lithium magnesium scandium selenide LiMg2ScSe4 (P2/m, No. 10) | r2SCAN | Sc 3d electron count per atom (filled states) 1.6 | Se 4p electron count per atom (filled states) 5.2 | DOS-weighted average of E − E_VBM over occupied Se 4p states -2.24 eV